First-principles data

Crystal; Space group; System; Method; Remark; Result; lab value
monoclinic Ca₂Mg₃Ir₂Ga; #8; -; r2SCAN; -; "mean Bader basin volume (Ca) 15.0 Å³; mean Bader basin volume (Mg) 10.6 Å³; mean Bader basin volume (Ir) 43.1 Å³; mean Bader basin volume (Ga) 22.7 Å³"; -
tetragonal Sc₂RhGa; #123; -; r2SCAN; -; "reflectance (450 nm) 43 %; reflectance (550 nm) 44 %; reflectance (633 nm) 50 %; reflectance (650 nm) 51 %"; -
barium tetragermanate-type BaSi₄O₉; #150; mobile electrons; HSE06+SOC; -; "Seebeck coefficient at 300 K (doping 1e+18 per cm³) -439 μV/K; Seebeck coefficient at 300 K (doping 1e+19 per cm³) -246 μV/K; Seebeck coefficient at 300 K (doping 1e+20 per cm³) -91 μV/K; Seebeck coefficient at 300 K (doping 1e+21 per cm³) -35 μV/K"; -
tetragonal YbMo₂Al₄; #139; -; r2SCAN; -; bulk modulus 133 GPa; -
Pd2AuBi4; R-3m; neutral Pd vacancy, 28-atom cell; r2SCAN; -; "mean outward shift of the defect site's first shell of neighbours -0.046 Å; largest shift of a host atom 0.135 Å"; -
Ag2As3; C2/m; -; HSE06+SOC; -; "undoped Seebeck coefficient (600 K) -280 μV/K; undoped Seebeck coefficient (900 K) -209 μV/K"; -
Rb₂SnCl₆(110)/Ca₃BiN(110) interface; -; -; r2SCAN+rVV10; -; "work of separation 1.31 J/m²; shortest distance across 2.69 Å; interface dipole 2.73 eV"; -
rhombohedral ordered ZnTe₀.₂₅Se₀.₇₅; #160; tellurium antisite on the selenium site, site 3a at 0 0 0.06, in the growth that favours it most; r2SCAN+rVV10 with HSE06 band edges; -; formation energy with Fermi level at valence band top (charge 0) 0.03 eV; -
monoclinic lithium indium double molybdate; #15; -; r2SCAN shifted to the HSE06 gap; -; "onset of direct absorption at 1 per μm 4.41 eV; calculated onset above band gap 0.11 eV; onset of direct absorption at 10 per μm 4.57 eV; direct absorption at 589 nm 0.00 per μm; efficiency of an ideal solar cell 0.5 μm thick by direct absorption 0.0 %"; -
YFeC; P42/mmc; double counting: fixed, bands: pbesol, kelvin: 600; PBEsol+DMFT at 600 K with a fixed double counting; -; magnetic ions' share of the states at the poorer edge of the gap by DMFT, taken as 0 if there is no gap or a wide band sets it 0.00 %; -
orthorhombic Ba₂NiSb₂; #72; -; r2SCAN+rVV10; -; "states at the Fermi level per eV per atom of its element (Ba 5d) 0.48; states at the Fermi level per eV per atom of its element (Ni 3d) 1.49; states at the Fermi level per eV per atom of its element (Sb 5s) 0.041; states at the Fermi level per eV per atom of its element (Sb 5p) 0.71"; -
rhombohedral Y₂H₄Se; #166; -; r2SCAN shifted to the HSE06 gap; -; "calculated onset above band gap 0.29 eV; onset of direct absorption at 10 per μm 3.01 eV; direct absorption at 589 nm 0.00 per μm; efficiency of an ideal solar cell 0.5 μm thick by direct absorption 15.4 %"; -
monoclinic Ra₂RuF₈; #12; -; r2SCAN; -; mean spins with what they induce (Ru) 2 μB; -
monoclinic Na₂Mn₂SiSe₆; #12; -; r2SCAN; -; formation energy -0.84 eV/atom; -
rhombohedral NbNi₄Zn₃; #166; -; r2SCAN; -; bulk modulus 177 GPa; -
monoclinic Hf₂ON₂; #11; -; r2SCAN; -; "elastic constant (C11) 461 GPa; elastic constant (C12) 147 GPa; elastic constant (C13) 137 GPa; elastic constant (C22) 325 GPa; elastic constant (C23) 64.1 GPa; elastic constant (C33) 259 GPa"; -
tetragonal MnFe₃Co₃Pt; #99; -1% biaxial strain in the (001) plane; PET-OMat-S (machine-learned potential); not the ground state; "energy relative to the unstrained cell 0.951 meV/atom; mean in-plane stress, positive in tension -1.277 GPa"; -
Sr2LaGe3O9; P-3m1; -; r2SCAN+rVV10; -; "least plasma energy over polarisations 3.61 eV; ratio of the second-greatest to the greatest of the three principal plasma energies 1; share of sunlight that a flat surface absorbs 54 %; transmittance of daylight through a film 10 nm thick 98 %; plasmonic quality −ε1/ε2 at 633 nm 0.00; reflectance at 633 nm 4 %"; -
rhombohedral PdPtCuAg; #160; -; r2SCAN; -; "electrons per atom (filled shells, Pd 4d) 9.4; band centre from the Fermi level (filled shells, Pd 4d) -2.46 eV; electrons per atom (filled shells, Pt 5d) 9.1; band centre from the Fermi level (filled shells, Pt 5d) -3.13 eV; electrons per atom (filled shells, Cu 3d) 9.8; band centre from the Fermi level (filled shells, Cu 3d) -2.13 eV"; -
tetragonal Ac₄SiS₃; #139; -; r2SCAN+rVV10; -; "electrons per atom (filled shells, Ac 6d) 2.1; electrons per atom (filled shells, Ac 5f) 0.3; band centre from the Fermi level (filled shells, Ac 5f) -3.34 eV; electrons per atom (filled shells, Si 3p) 3.0; band centre from the Fermi level (filled shells, Si 3p) -1.73 eV; electrons per atom (filled shells, S 3p) 4.5"; -
trigonal ScAlTeO₆; #163; aluminum vacancy, in the growth that favours it most; r2SCAN with HSE06 band edges; further charges may be stable; "formation energy with Fermi level at valence band top (charge +2) 3.67 eV; formation energy with Fermi level at valence band top (charge +1) 4.80 eV; formation energy with Fermi level at valence band top (charge 0) 6.49 eV; formation energy with Fermi level at valence band top (charge -1) 7.67 eV; formation energy with Fermi level at valence band top (charge -2) 9.38 eV; formation energy with Fermi level at valence band top (charge -3) 11.41 eV"; -
BaGe; Cmcm; -; r2SCAN; -; "plasma energy 1.8 eV; root mean square Fermi speed 0.41 ×10⁶ m/s; states of both spins at Fermi level 0.25 per eV per atom; electron phonon coupling lambda 0.18; transport electron phonon coupling 0.20; phonon energy below which half of the transport coupling lies 12 meV"; -
jeremejevite Al₆(BO₃)₅F₃; -; -; r2SCAN shifted to the HSE06 gap; -; "refractive index at long wavelengths 1.61; electronic permittivity 2.60; refractive index at 589 nm 1.62; birefringence at long wavelengths 0.006; birefringence at 589 nm 0.007; Abbe number 96"; refractive index = 1.64 (jeremejevite, at 589 nm, birefringent, single value), size of the birefringence = 0.008 (jeremejevite, at 589 nm)
orthorhombic Pd₅Ru; #65; -; r2SCAN; -; "density 11.91 g/cm³; mean distance to the nearest neighbour 2.718 Å; lattice constant a 3.896 Å; lattice constant b 11.70 Å; lattice constant c 3.871 Å; mean distance from Pd to its 12 nearest neighbours 2.754 Å"; -